compound; space group; method; result
CsSO3F; P2_1/c, No. 14; r²SCAN+rVV10; "shear modulus 10 GPa; Young's modulus 26 GPa"
Zn3BeS4; R3m, No. 160; DFT (r2SCAN); "maximum Pockels coefficient r_max 1.47 pm/V; maximum n³r 18.2 pm/V; maximum n³r/ε with ε along the applied field 2.26 pm/V"